Calculated properties

According to r2SCAN with spin–orbit coupling, electrons in NdCuOTe (P4/nmm) has a maximum PF/τ at 300 K of 18 ×10¹⁰ W/(m K² s), a maximum PF/τ at 600 K of 47 ×10¹⁰ W/(m K² s) and a maximum PF/τ at 900 K of 74 ×10¹⁰ W/(m K² s). At the r2SCAN with spin–orbit coupling level, hole-type charge carriers in orthorhombic Ba$_2$TeSe (Pmmn) shows a peak relaxation-time-normalized power factor at 300 K with S at least 100 μV K⁻¹ in absolute value of 8.8 ×10¹⁰ W/(m K² s). At the r2SCAN with spin–orbit coupling level, hole-type charge carriers in monoclinic GaTe (C2/m) shows a maximum PF/τ at 300 K of 6.4 ×10¹⁰ W/(m K² s), a maximum PF/τ at 600 K of 13 ×10¹⁰ W/(m K² s) and a maximum PF/τ at 900 K of 20 ×10¹⁰ W/(m K² s). According to r2SCAN with spin–orbit coupling, hole-type charge carriers in orthorhombic Sr$_2$Si (remark: The undoped crystal's own electrons and holes change the coefficient by 10 μV/K or more up to 10¹⁸ per cm³ at 600 K and up to 10¹⁹ at 900 K, and the second set's often at heavier doping and lower temperature too. Those values, of which some even have their sign reversed, hang on the gap, and on giving electrons and holes the same relaxation time. r2SCAN usually makes a gap too narrow) has a maximum PF/τ at 300 K of 11 ×10¹⁰ W/(m K² s), a maximum PF/τ at 600 K of 20 ×10¹⁰ W/(m K² s) and a maximum PF/τ at 900 K of 27 ×10¹⁰ W/(m K² s). According to r2SCAN with spin–orbit coupling, hole-type charge carriers in hexagonal Na$_3$P (remark: The undoped crystal's own electrons and holes change the coefficient by 10 μV/K or more up to 10¹⁸ per cm³ at 900 K, and the second set's often at heavier doping and lower temperature too. Those values hang on the gap, and on giving electrons and holes the same relaxation time. r2SCAN usually makes a gap too narrow. HSE06 gives these bands a gap of 1.08 eV) has a maximum PF/τ at 300 K of 19 ×10¹⁰ W/(m K² s), a maximum PF/τ at 600 K of 47 ×10¹⁰ W/(m K² s) and a maximum PF/τ at 900 K of 65 ×10¹⁰ W/(m K² s). According to r2SCAN with spin–orbit coupling, free carriers (electrons) in orthorhombic GaAl$_4$Sb$_5$ (Imm2) has a peak relaxation-time-normalized power factor at 300 K with S at least 100 μV K⁻¹ in absolute value of 15 ×10¹⁰ W/(m K² s). At the HSE06 with spin–orbit coupling level, holes in Ag2Ga2GeO6 (C2/m) shows a maximum PF/τ at 300 K of 11 ×10¹⁰ W/(m K² s), a maximum PF/τ at 600 K of 23 ×10¹⁰ W/(m K² s) and a maximum PF/τ at 900 K of 33 ×10¹⁰ W/(m K² s). According to HSE06 with spin–orbit coupling, hole-type charge carriers in anti-Ruddlesden-Popper Ba$_4$Bi$_2$O has a maximum PF/τ at 300 K of 4.3 ×10¹⁰ W/(m K² s), a maximum PF/τ at 600 K of 8.9 ×10¹⁰ W/(m K² s) and a maximum PF/τ at 900 K of 14 ×10¹⁰ W/(m K² s). At the HSE06 with spin–orbit coupling level, hole-type charge carriers in tetragonal HgCd$_3$Te$_4$ (I$\bar{4}$2m) shows a maximum PF/τ at 300 K of 5.4 ×10¹⁰ W/(m K² s), a maximum PF/τ at 600 K of 15 ×10¹⁰ W/(m K² s) and a maximum PF/τ at 900 K of 29 ×10¹⁰ W/(m K² s). According to HSE06 with spin–orbit coupling, hole-type charge carriers in orthorhombic Cs$_7$Au$_5$O$_2$ (Immm) has a maximum PF/τ at 300 K of 5.6 ×10¹⁰ W/(m K² s), a maximum PF/τ at 600 K of 6.3 ×10¹⁰ W/(m K² s) and a maximum PF/τ at 900 K of 5.8 ×10¹⁰ W/(m K² s). At the r2SCAN with spin–orbit coupling level, hole-type charge carriers in huntite-type YSc$_3$(BO$_3$)$_4$ shows a maximum PF/τ at 300 K of 8.5 ×10¹⁰ W/(m K² s), a maximum PF/τ at 600 K of 16 ×10¹⁰ W/(m K² s) and a maximum PF/τ at 900 K of 20 ×10¹⁰ W/(m K² s). According to r2SCAN with spin–orbit coupling, hole-type charge carriers in tetragonal KNaMoO$_2$F$_4$ (P4/nmm) (remark: The holes are so heavy that they may hop rather than move in bands, which the calculation assumes) has a maximum PF/τ at 300 K of 11 ×10¹⁰ W/(m K² s), a maximum PF/τ at 600 K of 8.9 ×10¹⁰ W/(m K² s) and a maximum PF/τ at 900 K of 6.8 ×10¹⁰ W/(m K² s). At the r2SCAN with spin–orbit coupling level, hole-type charge carriers in tetragonal Bi$_2$OS$_2$ (P4/nmm) (remark: The undoped crystal's own electrons and holes change the coefficient by 10 μV/K or more up to 10¹⁸ per cm³ at 600 K and up to 10¹⁹ at 900 K, and the second set's often at heavier doping and lower temperature too. Those values, of which some even have their sign reversed, hang on the gap, and on giving electrons and holes the same relaxation time. r2SCAN usually makes a gap too narrow. HSE06 gives these bands a gap of 0.64 eV) shows a maximum PF/τ at 300 K of 13 ×10¹⁰ W/(m K² s), a maximum PF/τ at 600 K of 24 ×10¹⁰ W/(m K² s) and a maximum PF/τ at 900 K of 33 ×10¹⁰ W/(m K² s). According to r2SCAN with spin–orbit coupling, electrons in Ba2SrB2S6 (C2/m) has a maximum PF/τ at 300 K of 7.6 ×10¹⁰ W/(m K² s), a maximum PF/τ at 600 K of 19 ×10¹⁰ W/(m K² s) and a maximum PF/τ at 900 K of 28 ×10¹⁰ W/(m K² s). At the HSE06 with spin–orbit coupling level, free carriers (electrons) in cubic GaAl$_3$P$_4$ (P$\bar{4}$3m) shows a maximum PF/τ at 300 K of 8.9 ×10¹⁰ W/(m K² s), a maximum PF/τ at 600 K of 27 ×10¹⁰ W/(m K² s) and a maximum PF/τ at 900 K of 58 ×10¹⁰ W/(m K² s). At the HSE06 with spin–orbit coupling level, holes in Sr2Sc2(B2O5)(BO3)2 (P-1) shows a maximum PF/τ at 300 K of 6.8 ×10¹⁰ W/(m K² s), a maximum PF/τ at 600 K of 9.7 ×10¹⁰ W/(m K² s) and a maximum PF/τ at 900 K of 11 ×10¹⁰ W/(m K² s).